Computed values

compound  symmetry  theory  result
rhombohedral Hf2 La2 N5 Ta2  R3m, No. 160  r2SCAN  unit cell volume (hexagonal axes) 460.0 Å³; number of formula units Z 3
orthorhombic Cl2 Ti1  Fmm2, No. 42  PET-OMAD-S+D3(BJ) (machine-learned potential)  unit cell volume (12 atoms) 214.3 Å³; volume per atom 17.86 Å³
triclinic Br2 Ca2 O4 Si1 Sn1  P-1, No. 2  r2SCAN+rVV10  unit cell volume 398.8 Å³; number of atoms in the cell 20; volume per atom 19.94 Å³
tetragonal Pa1 Rb1 S3  I4/mcm, No. 140  HSEsol  unit cell volume (Z = 4) 557.4 Å³; volume per atom 27.87 Å³